DFT results

With RPBE, we obtain for an iron substitutional on titanium in rhombohedral BaO3Ti (1 in 7) (remark: doubtful: it includes the strain energy of another functional's geometry) a ΔE_sub of 6.37 eV.

Calculations on a titanium substitutional on hafnium in CHf2O (R-3m, no. 166) (1 in 14) with PBEsol yield a ΔE_sub of 0.08 eV.

With TPSS, we obtain for a chlorine substitutional on sulfur (site 3 of 3) in Mo3S3Te5W (P1, no. 1) (1 in 6) (remark: doubtful: it includes the strain energy of another functional's geometry) a ΔE_sub of 1.06 eV.

With revPBE, we obtain for Pb substituting for Zr in NiAs-type ZrTe (P63/mmc) (1 in 18) (remark: doubtful: it includes the strain energy of another functional's geometry) a ΔE_sub of 2.43 eV.